First-principles data

* Lu4SO7 [Cm]: r2SCAN+D4 unit cell volume (24 atoms) 317.9 Å³
* VSiO3 [C2/c]: r2SCAN+U unit-cell volume 421.2 Å³, number of atoms in the cell 40
* NbW2Si6 [C222, orthorhombic]: DFT-LDA conventional cell volume (18 atoms) 242.8 Å³, volume per atom 13.49 Å³
* WSiC2 [P3m1, trigonal]: PET-OMat-S (machine-learned potential) conventional cell volume (16 atoms) 186.6 Å³